First-principles data

1. Hf3VC2N2 (P4mm): PBEsol cell volume 89.67 Å³, number of formula units Z 1
2. Y1 Zn5 (P6/mmm, #191): rSCAN cell volume 98.51 Å³, number of formula units Z 1
3. N1 S3 Sc8 Se4 (R-3m, #166): r²SCAN cell volume (hexagonal axes) 873.1 Å³, number of formula units Z 3
4. Cd1 Ga1 S1 Sb1 (R3m, #160): r²SCAN cell volume (hexagonal axes) 326.9 Å³, number of atoms in the cell 12
5. zinc-blende ZnSe (F-43m, #216): LDA cell volume 171.5 Å³, number of atoms in the cell 8
6. C5 Mo2 Nb1 W2 (P3m1, #156): OFR2 cell volume 105.8 Å³, number of atoms in the cell 10
7. Cu1 Sr1 Zn4 (Cmmm, #65): PET-OMAD-S (machine-learned potential) cell volume 206.9 Å³, number of formula units Z 2, volume per atom 17.24 Å³
8. rutile stannic oxide: r²SCAN cell volume 72.42 Å³, number of formula units Z 2
9. Ca3 Li1 O6 Os1 (R-3c, #167): r2SCAN+rVV10 cell volume (hexagonal axes) 788.0 Å³, number of formula units Z 6
10. S7 Te1 Ti1 W3 (P3m1, #156): rev-vdW-DF2 cell volume 227.7 Å³, number of formula units Z 1, volume per atom 18.98 Å³
11. Bi1 In1 Ti1 (Fddd, #70): r²SCAN cell volume 1143 Å³, number of atoms in the cell 48
12. Cr4 Ga3 Hf1 (P4/mmm, #123): PET-OMat-S (machine-learned potential) cell volume (Z = 1) 119.1 Å³